DFT results

Q: What does DFT (r2SCAN) give for YRu<sub>4</sub>Sn<sub>6</sub> (space group I-42m, tetragonal)?
A: The unit cell volume (Z = 2) is 462.0 Å³.

Task: estimate the DFT (r2SCAN) result for Li3Ce2PuS6 (space group C2/m).
Answer: unit cell volume (Z = 2) 534.2 Å³

Q: What does DFT (r2SCAN) give for CaTa3S6 (space group P63/mcm)?
A: The unit cell volume is 415.4 Å³ and the number of atoms in the cell is 20.

Q: What does PET-OMAD-S (machine-learned potential) give for lithium metasilicate (space group Cmc2<sub>1</sub>, orthorhombic)?
A: The unit cell volume (Z = 4) is 235.5 Å³.

Q: What does DFT (LDA) give for CsRbSnBr<sub>4</sub>Cl<sub>2</sub> (space group I-4m2, tetragonal)?
A: The unit cell volume is 544.6 Å³ and the number of atoms in the cell is 18.

Q: What does DFT (r2SCAN) give for ScAl<sub>3</sub>O<sub>3</sub>N<sub>2</sub> (space group P6<sub>3</sub>/mmc, hexagonal)?
A: The unit cell volume is 186.8 Å³, the number of atoms in the cell is 18 and the volume per atom is 10.38 Å³.

Q: What does r²SCAN+rVV10 give for K3Y2UTe6 (space group C2/m)?
A: The unit cell volume (24 atoms) is 856.6 Å³ and the volume per atom is 35.69 Å³.

Task: estimate the PET-OMat-S (machine-learned potential) result for elpasolite CLYC (space group Fm-3m, cubic).
Answer: unit cell volume 1197 Å³, number of formula units Z 4 and volume per atom 29.92 Å³

Q: What does r²SCAN+rVV10 give for ZrO2 (space group Pca21)?
A: The unit cell volume is 135.7 Å³ and the number of formula units Z is 4.

Task: estimate the SevenNet-0 (machine-learned potential) result for Ba<sub>2</sub>CaB<sub>2</sub>O<sub>6</sub> (space group C2/m, monoclinic).
Answer: unit cell volume 316.0 Å³ and number of atoms in the cell 22

Task: estimate the MS1 result for CrFe<sub>4</sub>Pd (space group F-43m, cubic).
Answer: unit cell volume (Z = 4) 306.4 Å³ and volume per atom 12.77 Å³

Q: What does DFT (PBE) give for orthorhombic platinum silicide (space group Pnma, orthorhombic)?
A: The unit cell volume (8 atoms) is 122.9 Å³.

Q: What does PET-OMAD-S+D3(BJ) (machine-learned potential) give for KNaAlGaTe<sub>4</sub> (space group I222, orthorhombic)?
A: The unit cell volume is 433.4 Å³ and the number of formula units Z is 2.

Q: What does DFT (LDA) give for CdAg (space group I4<sub>1</sub>/amd, tetragonal)?
A: The unit cell volume is 139.2 Å³ and the number of formula units Z is 4.

Task: estimate the DFT (r2SCAN) result for In<sub>3</sub>N<sub>2</sub>P (space group Cmc2<sub>1</sub>, orthorhombic).
Answer: unit cell volume (24 atoms) 442.2 Å³ and volume per atom 18.43 Å³

Task: estimate the DFT (PBEsol) result for ZrVN<sub>2</sub> (space group P4/mmm, tetragonal).
Answer: unit cell volume (4 atoms) 41.46 Å³ and volume per atom 10.37 Å³

Q: What does PET-OMAD-S (machine-learned potential) give for GaB<sub>3</sub>N<sub>2</sub>P<sub>2</sub> (space group P3m1, trigonal)?
A: The unit cell volume is 81.15 Å³ and the number of atoms in the cell is 8.

Q: What does DFT (r2SCAN) give for EuEr2S4 (space group Pnma)?
A: The unit cell volume is 658.6 Å³ and the number of atoms in the cell is 28.

Task: estimate the r²SCAN+rVV10 result for CsTiS<sub>2</sub> (space group R3m, rhombohedral).
Answer: unit cell volume (hexagonal axes, 12 atoms) 279.5 Å³ and volume per atom 23.29 Å³

Q: What does DFT (r2SCAN) give for PdNi<sub>3</sub>Ge<sub>2</sub> (space group P4mm, tetragonal)?
A: The unit cell volume (6 atoms) is 77.25 Å³.

Task: estimate the LAK result for vanadium nitride (space group F-43m, cubic).
Answer: unit cell volume 88.88 Å³, number of atoms in the cell 8 and volume per atom 11.11 Å³

Task: estimate the DFT (r2SCAN) result for Zr<sub>5</sub>C<sub>4</sub>N (space group I4/m, tetragonal).
Answer: unit cell volume 257.6 Å³ and number of atoms in the cell 20

Q: What does DFT (r2SCAN) give for Hf<sub>3</sub>Zr<sub>2</sub>TiAu<sub>3</sub>Cu<sub>3</sub> (space group Cmm2, orthorhombic)?
A: The unit cell volume (24 atoms) is 427.8 Å³.

Q: What does DFT (r2SCAN) give for MgTaN<sub>2</sub> (space group P6<sub>3</sub>/mmc, hexagonal)?
A: The unit cell volume is 82.48 Å³ and the number of atoms in the cell is 8.

Q: What does r²SCAN+D3(BJ) give for In<sub>3</sub>Ga<sub>3</sub>Se<sub>2</sub>STe<sub>3</sub> (space group P1, triclinic)?
A: The unit cell volume (Z = 1) is 346.9 Å³.

Q: What does r²SCANh give for SrAg7FeV7F48 (space group C2/m)?
A: The unit cell volume is 1709 Å³ and the number of atoms in the cell is 128.

Q: What does DFT (r2SCAN) give for LaScAu4In2 (space group R-3m)?
A: The unit cell volume (hexagonal axes, 24 atoms) is 514.3 Å³ and the volume per atom is 21.43 Å³.

Task: estimate the DFT (PBE) result for BaTaS<sub>3</sub> (space group P6<sub>3</sub>/mmc, hexagonal).
Answer: unit cell volume 238.8 Å³ and number of atoms in the cell 10

Q: What does DFT (r2SCAN) give for molybdenum(VI) oxide (space group P31c, trigonal)?
A: The unit cell volume (Z = 6) is 363.8 Å³.

Q: What does PET-OMat-S (machine-learned potential) give for WMoSi<sub>4</sub> (space group P2<sub>1</sub>/m, monoclinic)?
A: The unit cell volume is 163.5 Å³ and the number of formula units Z is 2.

Task: estimate the DFT (PBE) result for Li<sub>2</sub>MgGa (space group F-43m, cubic).
Answer: unit cell volume (Z = 4) 278.9 Å³ and volume per atom 17.43 Å³

Task: estimate the PET-OMat-S (machine-learned potential) result for ScInN<sub>2</sub> (space group R-3m, rhombohedral).
Answer: unit cell volume (hexagonal axes) 294.5 Å³ and number of formula units Z 6